Simulation summary

CrZrN2 in P4/mmm; r²SCAN; volume of the conventional unit cell: 43.69 Å³; number of atoms in the cell: 4
CdSn3Te4 in Pm-3m; PBE; volume of the conventional unit cell (8 atoms): 254.2 Å³
Ru8SiGe3 in P-6m2; SevenNet-0 (machine-learned potential); volume of the conventional unit cell: 168.6 Å³; number of formula units Z: 1; volume per atom: 14.05 Å³
anatase O2Ti in I41/amd; optB86b-vdW; volume of the conventional unit cell: 137.8 Å³; number of atoms in the cell: 12
SrTiTeO5 in C2/c; r²SCAN; volume of the conventional unit cell (Z = 4): 467.5 Å³
HfSi2 in Fddd; PET-OMat-S (machine-learned potential); volume of the conventional unit cell: 390.5 Å³; number of formula units Z: 8; volume per atom: 16.27 Å³
Be7Li2Nb2O11 in P3m1; r²SCAN; volume of the conventional unit cell: 173.6 Å³; number of formula units Z: 1
BrPSr2 in R-3m; r2SCAN+rVV10; volume of the conventional unit cell (hexagonal axes, Z = 3): 376.0 Å³
LiTlTaP3 in Ama2; PET-MAD-S 1.6 (machine-learned potential); volume of the conventional unit cell: 511.7 Å³; number of formula units Z: 4
selenospinel CuRh2Se4; r²SCAN; volume of the conventional unit cell (Z = 8): 1094 Å³
GaNi2Pt in I-4m2; MACE-MPA-0 (machine-learned potential); volume of the conventional unit cell: 102.4 Å³; number of atoms in the cell: 8
Cd2Pt in Cmcm; r²SCAN; volume of the conventional unit cell: 216.7 Å³; number of formula units Z: 4; volume per atom: 18.06 Å³
AlAs3Lu2 in P-6m2; PBE; volume of the conventional unit cell (6 atoms): 134.0 Å³; volume per atom: 22.33 Å³
CdI2 in R3m; PBE+D3(BJ); volume of the conventional unit cell (hexagonal axes): 1915 Å³; number of atoms in the cell: 54
O2Si in I4132; r²SCAN; volume of the conventional unit cell (Z = 12): 944.3 Å³
Lu2C in P-3m1; PBEsol; volume of the conventional unit cell (Z = 1): 60.52 Å³
N3V2 in P-3m1; PBEsol; volume of the conventional unit cell: 41.47 Å³; number of formula units Z: 1; volume per atom: 8.294 Å³
O3-NaO2Sc in R-3m; PW91; volume of the conventional unit cell (hexagonal axes): 144.0 Å³; number of formula units Z: 3
Li2MgNiH4 in I-4; r²SCAN; volume of the conventional unit cell (16 atoms): 141.9 Å³
Cu2HfS4Zn in I-42m; SevenNet-0 (machine-learned potential); volume of the conventional unit cell: 323.4 Å³; number of atoms in the cell: 16
Au3In in Pm-3m; SG4; volume of the conventional unit cell: 71.38 Å³; number of formula units Z: 1
PdSe in P63/mmc; PBE; volume of the conventional unit cell (Z = 2): 75.06 Å³; volume per atom: 18.77 Å³
Al5InN6 in P4/mmm; LDA; volume of the conventional unit cell (Z = 1): 107.8 Å³; volume per atom: 8.980 Å³
BSb in F-43m; r2SCAN+rVV10; volume of the conventional unit cell (Z = 4): 143.5 Å³; volume per atom: 17.93 Å³
LaRhGe in P-6m2; PBEsol; volume of the conventional unit cell (Z = 1): 64.53 Å³
LiO8V4 in Pm; r2SCAN+U; volume of the conventional unit cell (13 atoms): 134.8 Å³
CsF6KPb in P312; PBEsol+D3; volume of the conventional unit cell: 206.5 Å³; number of atoms in the cell: 9
Cl2CuNa in R-3m; PBE; volume of the conventional unit cell (hexagonal axes, 12 atoms): 338.6 Å³
GdNaO6Ti2 in Cmcm; r²SCAN; volume of the conventional unit cell (40 atoms): 443.6 Å³
O3TlW in I41/a; r2SCAN+U; volume of the conventional unit cell: 592.4 Å³; number of atoms in the cell: 40; volume per atom: 14.81 Å³
delafossite AgInO2 in R-3m; r2SCAN+rVV10; volume of the conventional unit cell (hexagonal axes): 174.8 Å³; number of atoms in the cell: 12; volume per atom: 14.57 Å³
AgGaNiSc in P-3m1; r²SCAN; volume of the conventional unit cell (Z = 2): 131.7 Å³